| crystal | space group | theory | result |
|---|---|---|---|
| wurtzite indium antimonide | - | LDA | unit cell volume (Z = 2) 134.8 Å³ |
| tetragonal La2O6PbSn | P4/mmm, tetragonal | vdW-DF-C09 | unit cell volume 156.4 Å³; number of atoms in the cell 10 |
| tetragonal GaHf4Zn | I422, tetragonal | revTPSS | unit cell volume (12 atoms) 225.1 Å³ |
| alpha-cesium lead iodide | - | PET-MAD-S 1.6+D3(BJ) (machine-learned potential) | unit cell volume (5 atoms) 250.0 Å³; volume per atom 50.00 Å³ |
| tetragonal ordered Mg0.25Zn0.25Cd0.25Hg0.25Se | I-4, tetragonal | rev-vdW-DF2 | unit cell volume 442.1 Å³; number of atoms in the cell 16 |
| Ti3AlC | R-3m | PBEsol | unit cell volume (hexagonal axes) 212.8 Å³; number of atoms in the cell 15 |
| NbVReWS8 | Pmm2 | LDA | unit cell volume (Z = 1) 199.8 Å³ |
| monoclinic BSSe2Tl | Cc, monoclinic | vdW-DF-cx | unit cell volume (20 atoms) 446.8 Å³; volume per atom 22.34 Å³ |
| monoclinic Co3MgO4 | Cm, monoclinic | SevenNet-0 (machine-learned potential) | unit cell volume 196.7 Å³; number of atoms in the cell 16 |
| triclinic As2CsFe2O7 | P1, triclinic | r2SCAN+U | unit cell volume 188.8 Å³; number of formula units Z 1; volume per atom 15.73 Å³ |
| monoclinic ordered Ta0.75Nb0.25As | C2, monoclinic | HSE06 | unit cell volume (16 atoms) 275.0 Å³; volume per atom 17.19 Å³ |
| monoclinic AsBi4ITe4 | C2/m, monoclinic | PBE+D3 | unit cell volume 682.9 Å³; number of atoms in the cell 20; volume per atom 34.15 Å³ |
| hexagonal GeTa | P63/mmc, hexagonal | PBE | unit cell volume 88.89 Å³; number of atoms in the cell 4; volume per atom 22.22 Å³ |
| trigonal TiO2 (titanium dioxide) | P3121, trigonal | Buckingham (force field) | unit cell volume 192.6 Å³; number of formula units Z 3 |
| Al5As4Sb | I-4m2 | PET-MAD-S 1.6 (machine-learned potential) | unit cell volume (20 atoms) 483.2 Å³ |
| NaCa2LaTi4O12 | P-42m | MACE-MPA-0 (machine-learned potential) | unit cell volume 233.3 Å³; number of atoms in the cell 20 |